crystal  space group  case  method  adsorption energy of O by r2SCAN [eV]  adsorption energy of N by r2SCAN [eV]  adsorption energy of N less that of O by r2SCAN [eV]
Fe<sub>7</sub>Al<sub>3</sub> intermetallic  C2/m, monoclinic  (510)-oriented surface  DFT-r2SCAN  -0.72  -0.53  0.19